We ran PBEsol+D3 on MgHg5ZnTe7 [R3m] (remark: doubtful: so small a gap may close between the k-points) and found that its calculated Eg is 0.07 eV.

When monoclinic C₁₂H₈B₂Br₂O₂ [P2₁/c] is calculated with r2SCAN+rVV10, the CBM effective mass is 4.00 m_0.